Within G0W0 from HSE06, CuSr2F6 (Cmce, no. 64) is found to have a minimum spin-conserving direct band gap (HSE06+G0W0) of 8.92 eV, a spin splitting of the conduction band edge (HSE06+G0W0) of 0.81 eV, a QP energy gap Eg from HSE06-based G0W0 of 8.36 eV and a VBM spin splitting (G0W0, HSE06 starting point) of 0.45 eV.